Compound  Space group  Method  Result
Mn2(SO4)(OH)2  No. 15  r2SCAN+U  avg. Bader vol. (Mn) 10.8 Å³; avg. Bader vol. (H) 2.1 Å³; avg. Bader vol. (S) 3.5 Å³; avg. Bader vol. (O) 14.7 Å³
Cu2Ag3Zn4 intermetallic  No. 12  DFT-r2SCAN  avg. Bader vol. (Cu) 12.8 Å³; avg. Bader vol. (Ag) 17.0 Å³; avg. Bader vol. (Zn) 13.3 Å³
magnesium zinc tin fluoride Mg2ZnSnF8  No. 65  DFT-r2SCAN  avg. Bader vol. (Mg) 4.8 Å³; avg. Bader vol. (Zn) 8.7 Å³; avg. Bader vol. (Sn) 18.3 Å³; avg. Bader vol. (F) 14.8 Å³
Zn8Al  I4/mmm  DFT-r2SCAN  avg. Bader vol. (Zn) 15.2 Å³; avg. Bader vol. (Al) 13.7 Å³
Hf4IrCu intermetallic  No. 65  DFT-r2SCAN  avg. Bader vol. (Hf) 16.7 Å³; avg. Bader vol. (Ir) 25.7 Å³; avg. Bader vol. (Cu) 16.9 Å³
Sr2NiTeO6  No. 225  r2SCAN+U  avg. Bader vol. (Sr) 15.9 Å³; avg. Bader vol. (Ni) 8.3 Å³; avg. Bader vol. (Te) 8.0 Å³; avg. Bader vol. (O) 12.7 Å³
Ti6MnSn2  P-62m  DFT-r2SCAN  avg. Bader vol. (Ti) 13.1 Å³; avg. Bader vol. (Mn) 21.9 Å³; avg. Bader vol. (Sn) 29.0 Å³
Tl2UBr6  P-1  r2SCAN+rVV10  avg. Bader vol. (Tl) 33.2 Å³; avg. Bader vol. (U) 19.7 Å³; avg. Bader vol. (Br) 36.7 Å³
Sr5(AsO4)3(O2)  No. 176  DFT-r2SCAN  avg. Bader vol. (Sr) 16.8 Å³; avg. Bader vol. (As) 7.8 Å³; avg. Bader vol. (O) 15.5 Å³
C8H11N4NaO8  No. 2  r2SCAN+rVV10  avg. Bader vol. (Na) 8.3 Å³; avg. Bader vol. (C) 6.3 Å³; avg. Bader vol. (O) 17.9 Å³; avg. Bader vol. (N) 12.8 Å³; avg. Bader vol. (H) 3.1 Å³
strontium magnesium silver germanide SrMgAgGe2  No. 119  DFT-r2SCAN  avg. Bader vol. (Sr) 19.5 Å³; avg. Bader vol. (Mg) 6.9 Å³; avg. Bader vol. (Ag) 24.7 Å³; avg. Bader vol. (Ge) 29.7 Å³
Cs5OBrCl2  No. 71  r2SCAN+rVV10  avg. Bader vol. (Cs) 38.3 Å³; avg. Bader vol. (O) 17.8 Å³; avg. Bader vol. (Br) 50.9 Å³; avg. Bader vol. (Cl) 39.3 Å³
barium hafnium oxide Ba2Hf3O8  No. 12  DFT-r2SCAN  avg. Bader vol. (Ba) 26.1 Å³; avg. Bader vol. (Hf) 10.3 Å³; avg. Bader vol. (O) 16.3 Å³
tantalum rhodium boride Ta2RhB2  No. 127  DFT-r2SCAN  avg. Bader vol. (Ta) 12.2 Å³; avg. Bader vol. (Rh) 15.6 Å³; avg. Bader vol. (B) 9.5 Å³
lithium silver gallium bromide LiAgGaBr5  No. 15  r2SCAN+rVV10  avg. Bader vol. (Li) 4.1 Å³; avg. Bader vol. (Ag) 23.7 Å³; avg. Bader vol. (Ga) 12.6 Å³; avg. Bader vol. (Br) 36.9 Å³
silicon(IV) oxide  No. 15  DFT-r2SCAN  avg. Bader vol. (Si) 2.7 Å³; avg. Bader vol. (O) 19.1 Å³